Simulation summary

1. Ti4Tl2O9 (C2/m), gap: HSE06, wavelength: 589, thickness: 500: DFT-r2SCAN theoretical Kane energy EP of the lowest direct interband transition 0.01 eV